When Al2In2NPAs2 [No. 25] is calculated with PET-OMAD-S (machine-learned potential), the conventional cell volume is 167.1 Å³, the number of atoms in the cell is 8 and the volume per atom is 20.89 Å³. When Ge2ZrTiO6 [No. 25] is calculated with DFT (PBE), the conventional cell volume is 139.7 Å³ and the number of formula units Z is 1. When GaGeBi2 [P3] is calculated with r2SCAN+rVV10, the conventional cell volume is 2484 Å³ and the number of atoms in the cell is 80. When OsGa2 [No. 139] is calculated with DFT (r2SCAN), the conventional cell volume (Z = 2) is 84.44 Å³.